DFT results

crystal, symmetry, functional, result
ordered SnS0.5Te0.5, P4/mmm, CHGNet 0.3.0 (machine-learned potential), unit cell volume (4 atoms) 114.2 Å³
KNa2SbI6, P4/m, PET-MAD-S 1.6 (machine-learned potential), unit cell volume (10 atoms) 452.4 Å³
Au6GaBi, P4/mmm, r2SCAN meta-GGA, conventional cell volume 162.2 Å³; number of atoms in the cell 8; volume per atom 20.28 Å³
Ga2IClBr4, P1, r²SCAN+D3(BJ), unit cell volume 230.4 Å³; number of formula units Z 1